Computed values

Calculations on Si–C–N–H glass (56 at.% Si, 26 at.% C, 5 at.% N and 13 at.% H, mass density 2.048 g cm⁻³) with r2SCAN with HSE06's shift (remark: a learned potential made the glass; this method failed a lab check: refractive index) yield a n(633 nm) of 2.918.